DFT results

Y$_2$Hf$_2$ZrTi$_3$ (space group Fmm2, no. 42)
functional: PET-OMat-S (machine-learned potential)
conventional cell volume: 731.7 Å³
number of formula units Z: 4

DyMn$_4$Al$_8$ (space group I4/mmm, no. 139)
functional: r²SCAN
conventional cell volume (Z = 2): 401.2 Å³

Cs$_3$VTe$_4$ (space group Pnma, no. 62)
functional: PBEsol
conventional cell volume: 1375 Å³
number of formula units Z: 4
volume per atom: 42.97 Å³

SiO2 (space group P6222)
functional: non-SCC DFTB (tight binding)
conventional cell volume (9 atoms): 117.2 Å³

Ba$_2$LuBiO$_6$ (space group R$\bar{3}$, no. 148)
functional: r2SCANh
conventional cell volume (hexagonal axes): 461.4 Å³
number of formula units Z: 3
volume per atom: 15.38 Å³

Fr$_3$Ag$_3$Sb$_2$ (space group R$\bar{3}$m, no. 166)
functional: HSE06
conventional cell volume (hexagonal axes): 967.0 Å³
number of atoms in the cell: 24

MgIn$_3$ (space group P4/mmm, no. 123)
functional: r²SCAN
conventional cell volume: 98.12 Å³
number of formula units Z: 1

Hf$_5$P$_4$ (space group I4/m, no. 87)
functional: PET-OMAD-S (machine-learned potential)
conventional cell volume: 367.6 Å³
number of atoms in the cell: 18

tetragonal WO$_3$ (space group P4/ncc, no. 130)
functional: CHGNet 0.3.0 (machine-learned potential)
remark: doubtful
conventional cell volume: 231.5 Å³
number of atoms in the cell: 16

Sr2N (space group R-3m)
functional: PET-MAD-S 1.6 (machine-learned potential)
conventional cell volume (hexagonal axes, Z = 3): 263.4 Å³

CdAl$_4$As$_4$Se (space group R3m, no. 160)
functional: LDA
conventional cell volume (hexagonal axes, 30 atoms): 699.0 Å³
volume per atom: 23.30 Å³

InB$_3$N$_4$ (space group C2/m, no. 12)
functional: rev-vdW-DF2
conventional cell volume (Z = 4): 339.8 Å³
volume per atom: 10.62 Å³